DFT results

When Zr3Ag2Zn (space group P4/mmm) is calculated with r²SCAN, the optical absorption per unit volume of a small spherical particle in water between 400 and 700 nm is 20 μm²/μm³ and the optical absorption per unit volume of a small spherical particle in water between 700 and 1350 nm is 5.2 μm²/μm³.
When vanadium replacing Bi in rhombohedral bismuth ferrite (substituted fraction x = 1/8) is calculated with PBEsol, the total spin moment per cell is 2 Bohr magnetons and the max. atomic spin moment ms is 3.500 Bohr magnetons.
We ran r2SCANh on Zn3Si2P4Te (space group C2) (remark: without LO-TO splitting) and found that its ω_max(Γ) is 497 cm⁻¹.
When WSn3S2Se6 (space group P3m1) is calculated with rev-vdW-DF2, the atomic volume is 23 Å^3/atom.
When Ba3FeWMoO9 (space group P4mm) is calculated with r²SCAN, the net magnetization is 0.0 Bohr magnetons per atom.
We ran r2SCAN+rVV10 on amorphous Si55Al34Mg11 oxide (remark: a learned potential made the glass; this method failed its lab check; its conductivities tend to be low) and found that its Allen–Feldman thermal conductivity κAF at T = 100 K is 0.460 W/mK, its Allen–Feldman thermal conductivity κAF at T = 150 K is 0.664 W/mK, its Allen–Feldman thermal conductivity κAF at T = 200 K is 0.808 W/mK, its Allen–Feldman thermal conductivity κAF at T = 250 K is 0.912 W/mK, its Allen–Feldman thermal conductivity κAF at T = 400 K is 1.09 W/mK and its Allen–Feldman thermal conductivity κAF at T = 500 K is 1.15 W/mK.
When the Sr4Cu3Mn2O4S4 (010) surface (space group Ibam) (terminated by a half-occupied layer of Cu2O2 over Sr2MnS2, CuO2, Sr2MnS2, Cu2O2 and Sr2MnS2) is calculated with r²SCAN, the scalar surface stress ½ Tr f (positive if tensile) is 0.3 N/m.
When BaAu2SnSe3S (space group P1) is calculated with HSE06+SOC, the thermoelectric power of the undoped crystal at 900 K is 122 μV/K.
When In7Te10 (space group R32) is calculated with r2SCAN+rVV10, the heat of formation is -0.4 eV/atom.
We ran r²SCAN on LaAg2Sn2 (space group P21/m) and found that its atomic volume is 25 Å^3/atom.
We ran r²SCAN on Ti4In (space group Immm) and found that its DOS near EF (about ±0.4 eV) is 1.140 states/eV per atom.
When Y2(CN2)NCl (space group Cmmm) is calculated with r²SCAN, the electric field gradient Vzz at C is -4.13 ×10²¹ V/m², the EFG asymmetry parameter η at the C site is 0.03, the electric field gradient Vzz at Cl is 1.71 ×10²¹ V/m², the EFG asymmetry parameter η at the Cl site is 0.44, the absolute value of the nuclear quadrupole coupling constant of chlorine is 3.38 MHz and the highest-frequency Cl NQR line is 1.74 MHz.
We ran r2SCAN+D4 on NaCdAsO4 (space group I-4) and found that its lowest zone-center optical phonon frequency (negative if imaginary) is 95.75 cm⁻¹, its mean high-frequency relative permittivity is 2.761, its directionally averaged long-wavelength refractive index is 1.662 and its optical birefringence (extraordinary minus ordinary) is 0.074.
We ran r2SCAN+rVV10 on C8H8N2O4S2 (space group P21/c) and found that its heat of formation is -0.3 eV/atom.
When Na2ScTiS4 (space group P2/m) is calculated with r²SCAN, the b-axis hole effective mass is 1.1 m₀, the c-axis hole effective mass is 5.0 m₀ and the effective mass of holes normal to the (100) plane is 40 m₀.
When Ni2ZnIn2 (space group Immm) is calculated with r²SCAN, the (ρλ)_max (worst transport axis) is 15.7 ×10⁻¹⁶ Ω m².